{"formula": "orthorhombic Ti2ZrHfPb4O12", "sg": "Imm2", "xc": "DFT (PBE)", "unit cell volume [Å³]": 564.6, "number of formula units Z": 2}
{"formula": "orthorhombic Ca2CdSbBi", "sg": "Cmc2_1", "xc": "DFT (PBEsol)", "cell volume [Å³]": 585.1, "number of atoms in the cell": 20}
{"formula": "InGaS3", "sg": "Cc", "xc": "hybrid DFT (HSE06)", "unit-cell volume (20 atoms) [Å³]": 497.8}
{"formula": "L12 Ag3Au", "sg": "Pm-3m", "xc": "EAM (force field)", "volume of the unit cell (Z = 1) [Å³]": 67.25, "volume per atom [Å³]": 16.81}
{"formula": "rhombohedral Mg6SbAs3", "sg": "R-3m", "xc": "DFT (PBEsol)", "unit cell volume (hexagonal axes) [Å³]": 737.7, "number of formula units Z": 3}
{"formula": "BaAuO2", "sg": "C2/m", "xc": "hybrid DFT (HSE06)", "unit-cell volume [Å³]": 288.3, "number of formula units Z": 4}
{"formula": "Sr2PtZn", "sg": "Amm2", "xc": "DFT (PBEsol)", "unit cell volume [Å³]": 220.3, "number of formula units Z": 2, "volume per atom [Å³]": 27.54}
{"formula": "monoclinic Zn3AuNi", "sg": "P2_1/m", "xc": "DFT (PBEsol)", "volume of the unit cell [Å³]": 135.3, "number of formula units Z": 2}
{"formula": "tetragonal ordered Ga0.4In0.6N", "sg": "I4/mmm", "xc": "OFR2", "volume of the unit cell (20 atoms) [Å³]": 230.3}
{"formula": "trigonal TiNi", "sg": "P31m", "xc": "PET-OMat-S (machine-learned potential)", "unit-cell volume [Å³]": 244.2, "number of formula units Z": 9}
{"formula": "cubic Pt3NaO4", "sg": "Pm-3n", "xc": "DFT (PBE)", "unit cell volume [Å³]": 190.7, "number of formula units Z": 2}
{"formula": "cubic W3PbCs2O12", "sg": "P4_332", "xc": "DFT (r2SCAN)", "cell volume V (72 atoms) [Å³]": 1148, "volume per atom [Å³]": 15.95}